Simulation summary

Q: What does r²SCAN+rVV10 give for Nb2Mn3Ge (R-3m) (remark: other calculations of this phase find no net moment)?
A: The net moment per formula unit is 4.69 μB.

Task: estimate the r²SCAN+rVV10 result for K2O2 (potassium peroxide) (P63/mmc).
Answer: net moment per formula unit 0.00 μB